Calculated properties

| Formula | Theory | Remark | Result |
|---|---|---|---|
| tetragonal zirconia-structured hafnium oxide (001) covered by silver(111) | r²SCAN+rVV10 | this method failed a lab check: a work of adhesion's change between two substrates | work of separation 0.63 J m⁻²; work of adhesion (lesser of the work of separation and twice the metal surface energy) 0.63 J m⁻²; contact angle 119 ° |
| Pm-3m MgAg(100) on Pm-3n W(100) | r²SCAN+rVV10 | - | work of separation 3.20 J m⁻²; shortest interatomic distance across the interface 2.74 Å; interfacial contact potential -0.967 eV |
| trigonal titanium diselenide (0001)/hexagonal samarium(0001) stack | r²SCAN+rVV10 | - | work of separation 2.84 J m⁻²; shortest interatomic distance across the interface 2.96 Å; interfacial contact potential 2.23 eV |
| NiAl(110) on CoSi(110) (FeSi structure) | r²SCAN+rVV10 | - | work of separation 2.97 J m⁻²; work of adhesion (lesser of the work of separation and twice the metal surface energy) 2.97 J m⁻²; contact angle 61 °; separation between the metal and substrate slabs 1.56 Å |
| cubic potassium bromide (100)/hexagonal lanthanum bromide (112̄0) stack | r²SCAN+rVV10 | - | work of separation 0.130 J m⁻²; shortest interatomic distance across the interface 3.61 Å; interface dipole potential 0.0510 eV |
| cubic tantalum carbide (100)/fcc platinum(100) stack | r²SCAN+rVV10 | - | work of separation 3.57 J m⁻²; shortest interatomic distance across the interface 2.18 Å; interfacial contact potential -2.18 eV |
| cubic FeCo(110)/cubic boron arsenide (110) stack | r²SCAN+rVV10 | this method failed a lab check: work of separation | work of separation 2.86 J m⁻² |
| cubic sodium chloride (100)/hexagonal manganese telluride (101̄0) stack, lattice match 2 | r²SCAN+rVV10 | - | work of separation 0.210 J m⁻²; shortest interatomic distance across the interface 3.25 Å; interface dipole potential -0.0560 eV |
| Fm-3m YN(100) on P63mc AlN(10-10) | r²SCAN+rVV10 | - | work of separation 1.64 J m⁻²; shortest interatomic distance across the interface 2.00 Å; interface dipole potential -1.66 eV |
| cubic potassium bromide (110)/orthorhombic yttrium borate (100) stack | r²SCAN+rVV10 | - | work of separation 1.07 J m⁻²; shortest interatomic distance across the interface 2.66 Å; interface dipole potential -0.52 eV |
| hexagonal cadmium(0001)/monoclinic hafnium triselenide (001) stack | r²SCAN+rVV10 | this method failed a lab check: work of separation | work of separation 0.708 J m⁻² |
| cubic LaZn(110)/fcc gold(111) stack, lattice match 2 | r²SCAN+rVV10 | - | work of separation 2.61 J m⁻²; shortest interatomic distance across the interface 2.47 Å; interfacial contact potential -2.04 eV |